First-principles data

Q: What does DFT-PBEsol give for BaSrCd₄P₄ (barium strontium cadmium phosphide) [C2/m]?
A: The unit cell volume is 478.7 Å³, the number of atoms in the cell is 20 and the volume per atom is 23.94 Å³.

Task: estimate the PBE+U result for Cu₅NiO₄ (copper nickel oxide) [Pmn2₁].
Answer: unit cell volume (20 atoms) 244.4 Å³